First-principles data

| crystal | space group | system | method | remark | lattice thermal conductivity along b at 300 K by the Boltzmann equation in r2SCAN+U, with one element's mass changed [W/(m K)] | lattice thermal conductivity along c at 300 K by the Boltzmann equation in r2SCAN+U, with one element's mass changed [W/(m K)] | mean lattice thermal conductivity in grains of 20 nm at 300 K by the Boltzmann equation in r2SCAN+U, with one element's mass changed [W/(m K)] |
|---|---|---|---|---|---|---|---|
| MgNiO2 | R-3m | temperature: 300, grain: 20, mass of: Mg, mass: 58.7 | Boltzmann equation in r²SCAN+U, with Mg's mass set to 58.7 | without scattering by spins | 25.19 | 26.48 | 8.29 |